Q: What does HSE give for BaZn2GeAl (I4mm)?
A: The unit-cell volume (10 atoms) is 223.0 Å³.

Q: What does PET-MAD-S 1.6+D3(BJ) (machine-learned potential) give for copper(I) bromide-IV?
A: The unit cell volume (Z = 2) is 85.56 Å³.

Task: estimate the r²SCAN+rVV10 result for Zn2MgP2 (R3m).
Answer: volume of the conventional unit cell (hexagonal axes, Z = 3) 286.1 Å³

Q: What does MS0 give for Zn6ScY (P4/mmm)?
A: The conventional cell volume (Z = 1) is 131.2 Å³ and the volume per atom is 16.40 Å³.

Q: What does EAM (force field) give for Ni3Co (R-3m)?
A: The unit cell volume (hexagonal axes) is 132.9 Å³ and the number of atoms in the cell is 12.

Q: What does r²SCAN give for Ru2Ta (Pnma)?
A: The volume of the unit cell (12 atoms) is 180.2 Å³.

Task: estimate the r²SCAN result for Lu4Tm2S9 (P1).
Answer: cell volume 361.1 Å³ and number of formula units Z 1

Q: What does r²SCAN give for Ca3H(BH4)2As (P21)?
A: The unit cell volume (30 atoms) is 379.2 Å³.

Task: estimate the GGA-PBEsol result for Ti2ScTlS6 (Pmm2).
Answer: unit-cell volume (10 atoms) 211.2 Å³ and volume per atom 21.12 Å³

Task: estimate the EAM (force field) result for NiPdPtCo (Pmmm).
Answer: unit cell volume 51.46 Å³ and number of formula units Z 1

Task: estimate the r²SCAN result for Ba2CN2F2 (Fmm2).
Answer: cell volume 533.7 Å³, number of atoms in the cell 28 and volume per atom 19.06 Å³

Task: estimate the GGA-PBEsol result for Au12Mn3Sc (P4/mmm) (remark: not the ground state).
Answer: unit cell volume 268.4 Å³, number of formula units Z 1 and volume per atom 16.78 Å³